Calculations on TiMoPt₂ (space group No. 123) with DFT-r2SCAN yield a mean interband ε2 from 800 to 2500 nm of 38.
With DFT-r2SCAN, we obtain for Ti₅O₂ (space group No. 15) a mean interband ε2 from 800 to 2500 nm of 35.
Calculations on Ta₃InC₂ (space group No. 194) with DFT-r2SCAN yield a mean interband ε2 from 800 to 2500 nm of 33.
Calculations on La₂Cu₄AlGe₃ (space group No. 115) with DFT-r2SCAN yield a mean interband ε2 from 800 to 2500 nm of 25.
With DFT-r2SCAN, we obtain for Hf₂ZrRu₃ (space group No. 123) a mean interband ε2 from 800 to 2500 nm of 28.
Calculations on In₃SnTe₄ (space group No. 139) with r²SCAN+rVV10 yield a mean interband ε2 from 800 to 2500 nm of 20.
With DFT-r2SCAN, we obtain for Li₃In₂ (space group No. 166) a mean interband ε2 from 800 to 2500 nm of 7.0.
Calculations on sodium trichloride (space group No. 223) with DFT-r2SCAN yield a mean interband ε2 from 800 to 2500 nm of 6.7.
Calculations on Rh3As2 (space group P21/m) with DFT-r2SCAN yield a mean interband ε2 from 800 to 2500 nm of 27.
Calculations on Ir₅Zn (space group No. 123) with DFT-r2SCAN yield a mean interband ε2 from 800 to 2500 nm of 75.
Calculations on AgSn₃Se₄ (space group No. 65) with r²SCAN+rVV10 yield a mean interband ε2 from 800 to 2500 nm of 13.
With DFT-r2SCAN, we obtain for Y₃MgAg₄ (space group No. 123) a mean interband ε2 from 800 to 2500 nm of 31.